We ran r2SCAN with HSE06 band edges on a lithium dopant on a zinc site in Ba$_2$ZnSi$_2$O$_7$ (space group C2/c) (remark: further charges may be stable) and found that its 300 K emission peak width (FWHM) for capture of a CBM electron by the 0 charge state is 0.77 eV.

We ran r2SCAN+rVV10 on the chromium ruthenium telluride CrRuTe$_3$ (space group Pmn2$_1$) (remark: the magnetic order is undecided) and found that its net magnetic moment μ is 0.80 μ_B/atom.

We ran r²SCAN on the dysprosium rhodium germanide Dy$_2$Rh$_3$Ge$_5$ (space group Ibam) and found that its G is 42.0 GPa, its Young's modulus is 114 GPa, its ν is 0.36, its crystallographic density D$_x$ is 9.39 g/cm³, its bulk modulus is 137 GPa and its universal elastic anisotropy index is 1.6.

We ran r²SCAN on intermetallic Ni$_2$VGa (space group P4/mmm) and found that its main component V$_{zz}$ of the EFG tensor at Ni is -2.20 ×10²¹ V/m², its Ni-site field-gradient asymmetry parameter is 0.00, its absolute value of eQV_zz/h at the nickel nucleus is 8.62 MHz, its frequency of the uppermost Ni NQR line is 4.31 MHz, its main component V$_{zz}$ of the EFG tensor at V is 0.51 ×10²¹ V/m² and its V-site field-gradient asymmetry parameter is 0.00.

We ran HSE on Ba4La2AlInO2 (space group I4/mmm) and found that its K$_0$ is 43 GPa.

We ran SOGGA on a neutral nickel antisite on the silicon site (next to 8 Co and 2 Ni) in cobalt nickel silicide Co$_3$NiSi$_2$ (space group Pmn2$_1$) (24-atom supercell, elemental reference states) (remark: doubtful: it includes the strain energy of another functional's geometry) and found that its E$_{form}$ is 2.61 eV.

We ran PET-OMat-S (machine-learned potential) on 2H-Ag and found that its lowest zone-center optical phonon frequency (negative if imaginary) is 67.80 cm-1.

When intermetallic TiVRhGa (space group F$\bar{4}$3m) is calculated with r²SCAN, the average spin moment per V atom including induced moments is 2.8 μ_B.

We ran r2SCAN+rVV10 on the rubidium potassium mercury antimonide Rb$_2$K$_2$HgSb$_2$ (space group R$\bar{3}$m) and found that its averaged Rb self-IFC is 22 N/m, its averaged K self-IFC is 21 N/m, its averaged Hg self-IFC is 90 N/m and its averaged Sb self-IFC is 70 N/m.

When 2H-SnS$_2$ (space group P$\bar{3}$m1) is calculated with r²SCAN (remark: of the electrons alone, at long wavelengths), the refraction index is 2.48 and the birefringence Δn is 0.602. In the lab, it shows a refractive index of 2.16 (at 589 nm, least principal value) and a size of the birefringence of 0.69 (CdI2 type, single crystal, at 690 nm).

When the strontium cobalt indium oxide Sr$_2$CoInO$_5$ (space group Cmc2$_1$) is calculated with r2SCAN+U, the m$_e$*[001] is 38 m₀ and the electron mass parallel to the a-axis is 43 m₀.

When C$_6$H$_7$N$_5$O$_4$S (space group P$\bar{1}$) is calculated with r2SCAN+rVV10, the conduction-band effective mass at 5° to the b direction is 4.4 m₀, the effective electron mass at 5° to the a* axis is 14 m₀ and the m$_e$* at 11° from the ab-plane normal is 47 m₀.

When Rb6HgO2 (space group P-31m) is calculated with r2SCAN+rVV10, the absolute value of eQV_zz/h at the oxygen nucleus is 0.332 MHz and the frequency of the uppermost O NQR line is 0.100 MHz.

We ran r²SCAN on Zr5Ge3B (space group P63/mcm) and found that its worst-axis resistivity scaling figure of merit ρ$_0$ × λ is 34.8 ×10⁻¹⁶ Ω m².

We ran HSE on interstitial Pd in wurtzite GaN (space group P63mc) (remark: further charges may be stable) and found that its (2+/3+) charge transition level above the VBM is 0.25 eV, its (2+/3+) charge transition level below the CBM is 2.95 eV, its (+/2+) charge transition level above the VBM is 0.77 eV, its (+/2+) charge transition level below the CBM is 2.43 eV, its (0/+) charge transition level above the VBM is 0.82 eV and its (0/+) charge transition level below the CBM is 2.38 eV.

We ran r²SCAN on CuPd4Se8 (space group R-3m) and found that its L* is 80, its CIELAB a* is -2, its CIE b* is 4 and its chroma C* is 5.